{"compound": "rhombohedral NiCdO2", "space_group": "R-3m", "method": "r²SCAN+U", "calculated density [g/cm³]": 7.66, "signed distance to the hull of all other phases (positive above) [meV atom⁻¹]": 68}